Simulation summary

r²SCAN+rVV10 gives Hf28N29 (R-3m) a volume of the unit cell (hexagonal axes) of 1997 Å³ and a number of atoms in the cell of 171.
DFT (PBEsol) predicts that orthorhombic Ti4VAl (Amm2) has a volume of the unit cell (12 atoms) of 188.6 Å³.
HSE06 hybrid DFT gives BP (P63mc) a volume of the unit cell of 92.56 Å³ and a number of atoms in the cell of 8.
SevenNet-l3i5 (machine-learned potential) predicts that tetragonal Zn2Hg3Te5 (I-4m2) has a volume of the unit cell of 675.5 Å³ and a number of formula units Z of 2.
MACE-MPA-0 (machine-learned potential) gives α-quartz SiO2 (P3121) a volume of the unit cell (9 atoms) of 120.3 Å³.
DFT (PBEsol) predicts that In2GaPSb2 (Cm) has a volume of the unit cell (12 atoms) of 350.6 Å³ and a volume per atom of 29.22 Å³.
DFT (PBEsol) gives bcc V a volume of the unit cell of 25.86 Å³, a number of atoms in the cell of 2 and a volume per atom of 12.93 Å³.
r2SCAN meta-GGA gives Rh2In9 (P21/c) a volume of the unit cell of 482.1 Å³ and a number of atoms in the cell of 22.
DFT-LDA predicts that tetragonal Sn5S4Te (I4/m) has a volume of the unit cell of 493.1 Å³ and a number of formula units Z of 2.
DFT (PBEsol) gives orthorhombic Li2Sr2CTe (Pmn21) a volume of the unit cell (Z = 2) of 261.0 Å³ and a volume per atom of 21.75 Å³.
DFT (PBEsol) gives monoclinic ZrTiAs2Se2 (C2/m) a volume of the unit cell of 448.1 Å³ and a number of formula units Z of 4.
rVV10 gives wurtzite BeO (P63mc) a volume of the unit cell (Z = 2) of 28.32 Å³ and a volume per atom of 7.080 Å³.
r2SCAN meta-GGA gives orthorhombic SrIn3Ga2 (Immm) a volume of the unit cell (24 atoms) of 608.9 Å³.
DFT (PBEsol) predicts that rhombohedral BaAl2TiO6 (R32) has a volume of the unit cell (hexagonal axes) of 319.7 Å³ and a number of formula units Z of 3.
r²SCAN+rVV10 gives rhombohedral ordered SrTe0.2Se0.8 (R-3m) a volume of the unit cell (hexagonal axes) of 949.8 Å³ and a number of atoms in the cell of 30.
HSE06 hybrid DFT gives Au2ZnGeS4 (I-42m) a volume of the unit cell (16 atoms) of 340.8 Å³.
r2SCAN meta-GGA predicts that Dy2GaSi (P21/m) has a volume of the unit cell (8 atoms) of 180.6 Å³.
SevenNet-l3i5 (machine-learned potential) gives orthorhombic K2TaBiO6 (Amm2) a volume of the unit cell (Z = 2) of 288.0 Å³.
BLYP gives ZrTiO4 (P2/c) a volume of the unit cell (12 atoms) of 162.7 Å³.
HSE06 hybrid DFT gives zircon-type YAsO4 (I41/amd) a volume of the unit cell of 313.0 Å³ and a number of formula units Z of 4.
r2SCAN meta-GGA predicts that tetragonal KNaZn2P2 (P4mm) has a volume of the unit cell of 126.8 Å³ and a number of formula units Z of 1.
r2SCAN meta-GGA gives AlGa4N4P (Cm) a volume of the unit cell of 252.4 Å³, a number of atoms in the cell of 20 and a volume per atom of 12.62 Å³.
SevenNet-l3i5 (machine-learned potential) predicts that rhombohedral Al4C3 (R-3m) has a volume of the unit cell (hexagonal axes, 21 atoms) of 244.8 Å³.
B3LYP gives rock-salt VO (Fm-3m) a volume of the unit cell (Z = 4) of 81.52 Å³ and a volume per atom of 10.19 Å³.